Sr8Sb4OF2 (space group I4/mmm) | HSE06 with independent particles | ion-clamped IPA dielectric constant computed on HSE06 bands: 6.71 | α_HSE06(193 nm): 110.60 per μm